Calculated properties

## ScCuSnS₃(110) slab (Cmc2₁, orthorhombic), 10.8 Å thin film
r2SCAN+SOC results
remark: doubtful: it includes the strain energy of another functional's geometry
E_surf: 0.43 J/m2

## Ac₂BiO₂(310) slab (Cmce, orthorhombic)
r2SCAN+rVV10 results
E_surf: 0.94 J/m2

## BaLaFeO₄(114) slab (I4mm, tetragonal)
r2SCAN+U results
E_surf: 1.05 J/m2

## CoCuSn₄(112̄0) slab (R3̄m, rhombohedral), 4.4 Å thin film
DFT (LDA) results
remark: doubtful: it includes the strain energy of another functional's geometry
E_surf: 0.92 J/m2